Calculated properties

monoclinic Ta12O29 in C2/m, No. 12; DFT (r2SCAN); phonon entropy Sph(50 K) 57 J/(mol K); phonon entropy Sph(100 K) 205 J/(mol K); phonon entropy Sph(200 K) 541 J/(mol K); phonon entropy Sph(298 K) 820 J/(mol K); phonon entropy Sph(600 K) 1427 J/(mol K); phonon entropy Sph(1000 K) 1923 J/(mol K)